Zr5PtZn4 (space group P4/mmm) by r²SCAN → DOS at the Fermi level (SOC included) 0.59 per eV per atom, cohesive energy with SOC 4.34 eV/atom
corundum (Al₂O₃), complex of a C atom occupying an Al lattice site and a La atom occupying an Al lattice site (C_Al–La_Al) by HSE (remark: C_Al–La_Al(-5) can rearrange into a lower defect; C_Al–La_Al(-5) has rearranged away from the named sites; the host may rearrange around C_Al–La_Al(-5); C_Al–La_Al(-5) may not be converged; shallow levels aren't counted) → minimum stable defect charge q -5 e
Ti4Mo3Ga (space group Pmmm) by r²SCAN → plasma frequency ωp 4.60 eV, square root of the mean-square Fermi velocity 3.73 ×10⁵ m/s, ρ0λ product 9.55 ×10⁻¹⁶ Ω m², lowest free-carrier plasma energy 2.89 eV, largest principal value of ωp 6.44 eV, product of bulk resistivity and mean free path (ρ0λ) along the optimal axis 5.06 ×10⁻¹⁶ Ω m²
crystalline NbRu on amorphous Al2O3 with 4.5 O/nm² between them by r2SCAN with HSE06 band edges (remark: a learned potential made the glass; doubtful) → Schottky barrier Φp 3.863 eV
ZrSSe (space group Pmn2₁), in the TiSSe lattice by r2SCAN+rVV10 → avg. NN distance rNN 2.544 Å, avg. NN distance at the Zr site (6 neighbors) 2.572 Å
GaRuF6 (space group R-3), at 600 K by r²SCAN → upper cut-off frequency enclosing 50% of the integrated spectral thermal conductivity κ(ω) for 100 nm grains 83 cm⁻¹, upper cut-off frequency enclosing 90% of the integrated spectral thermal conductivity κ(ω) for 100 nm grains 222 cm⁻¹
In₂Ga₂YLa (space group P3̄m1) by GGA-PBEsol → bulk modulus B 59 GPa
NiNp (space group Fd3̄m) by r²SCAN → neptunium 6d occupation number per atom 2.8, occupied Np 6d band centre relative to the VBM -2.89 eV, neptunium 5f occupation number per atom 4.3, occupied Np 5f band centre relative to the VBM -1.00 eV, nickel 3d occupation number per atom 8.7, occupied Ni 3d band centre relative to the VBM -2.24 eV
Y2PdGa (space group P4/mmm) by r²SCAN → bulk resistivity times mean free path along the axis where the product is largest 22.8 ×10⁻¹⁶ Ω m²
Sn4SiGe3 (space group Cm), -0.5% uniaxial strain along [001] by GGA-PBEsol → lowest zone-center optical phonon frequency (negative if imaginary) 36.53 cm⁻¹
Au₂ZnI₄ (space group I4̄2m) by r2SCAN+rVV10 → energy separation between the two highest valence bands 0.00 eV
W₁₁Ta₅ (space group Pm) by isotropic Eliashberg theory in r2SCAN → Tc obtained from the isotropic Eliashberg equations with the r²SCAN functional 0.0 K
Hg₂AgBSe₂S₂ (space group Pmn2₁) by HSE → E_form -0.27 eV/atom
W₃V₄Ta (space group Pmmm) by r²SCAN → tantalum 5d occupation number per atom 4.1, normalized first moment of the occupied Ta 5d projected density of states about EF -1.94 eV, vanadium 3d occupation number per atom 3.9, normalized first moment of the occupied V 3d projected density of states about EF -1.53 eV, tungsten 5d occupation number per atom 5.1, normalized first moment of the occupied W 5d projected density of states about EF -2.15 eV
MgAl2O4 spinel (space group Fd-3m), Mg 2p core level, reference: magnesium, in space group 194 by r²SCAN → core-electron binding energy (CEBE) measured from the VB top 47.26 eV, XPS binding energy shift -2.24 eV, initial-state component of the XPS chemical shift -4.77 eV, final-state screening contribution to the chemical shift 2.53 eV
Fe5RuPd4 (space group Cmmm), -2% biaxial strain in the (100) plane by GGA-PBEsol → density of states within about 0.2 eV of the Fermi energy 0.950 states/eV per atom, spin polarisation of the electronic states near the Fermi level -13.15 %, maximum site-projected spin moment 2.847 μB, energy difference ΔE with respect to the unstrained lattice 9.052 meV per atom, direction-averaged in-plane stress σip (positive for tension) -5.837 GPa